Formula  Symmetry  System  Theory  Remark  Result
Mg2CdSe3  #36  temperature: 900, bands: hse06, carriers: holes, doping: 19  phonons at Γ and the response to a field (r2SCAN+rVV10)  -  ε_s (AMSET input) 7.5; effective phonon energy for polar optical scattering 32 meV
TaWS2Se2  #160  Te replacing Se (Te(Se)) (next to 3 W), substitution level 1/8  r²SCAN  doubtful: the average over energy may be far from the value at the Fermi level itself, and can even change the other way  DOS within ~0.4 eV of E_F 0.336 states/eV per atom
Fe2P-type Pd2Ge  -  [0001], [11-20] shear strain component = +1.8%  r²SCAN  -  frequency of the lowest Γ-point optical mode (negative values denote imaginary frequencies) 55.17 cm^-1
Na2PbSe2O8  R-3m  -  rVV10  -  directionally averaged hole effective mass (harmonic mean) 2.068 m_0
Na3PO4  I-42m  on the lattice of Ag3PO4  AM05  -  directionally averaged hole effective mass (harmonic mean) 4.934 m_0
Ba2CaSe3  #164  at a temperature of 600 K  r2SCAN+rVV10  -  a-axis lattice thermal conductivity of a single 100 nm grain 1.6 W/(m K); κ_L along b in a single 100 nm grain 1.6 W/(m K); κ_L ∥ c (within one 100 nm grain) 1.4 W/(m K)
LiCa3Mg5P5S  #156  -  HSE06  -  volume per atom 21 Å3/atom
double perovskite Cs2NaSmCl6  -  holes  r2SCAN with spin–orbit coupling  -  thermopower S with 1e+18 carriers/cm³ at 300 K 742 μV K⁻¹; thermopower S with 1e+19 carriers/cm³ at 300 K 544 μV K⁻¹; thermopower S with 1e+20 carriers/cm³ at 300 K 347 μV K⁻¹; thermopower S with 1e+21 carriers/cm³ at 300 K 154 μV K⁻¹
Li4CrO4  #63  -  r2SCAN+U  -  E_hull 17 meV/atom; density 2.76 g cm⁻³
Cr2CoNi6  #69  -  r²SCAN  -  volume per atom 11 Å3/atom
B7NP6  #119  +1.5% equibiaxial strain in (001)  optB88-vdW  -  calculated lowest direct band-gap energy E_dir 0.769 eV
PuBrF2  #63  -  r²SCAN  -  absolute local spin moment on Pu including SOC 4.35 μB; net spin moment μ_S from a spin-orbit calculation 4.85 μB per formula unit
Fe2Ni6Rh  #12  -  r²SCAN  -  mean atoms-in-molecules (AIM) charge on Fe 0.54 e; mean atoms-in-molecules (AIM) charge on Ni -0.10 e; mean atoms-in-molecules (AIM) charge on Rh -0.50 e
RbNaZn3O4  #8  -  PBEsol  doubtful  directionally averaged hole effective mass (harmonic mean) 1.052 m_0
Sc4NiPd3  P4/mmm  -  r²SCAN  -  hyperbolic bandwidth 0.00 eV; average interband dielectric loss factor ε″ over the 800–2500 nm band 11
Ba2Al3O6F  #2  -  r²SCAN  -  nearest-neighbour bond length d(Al–O) 1.75 Å; nearest-neighbour bond length d(Ba–F) 2.53 Å; nearest-neighbour bond length d(Ba–O) 2.67 Å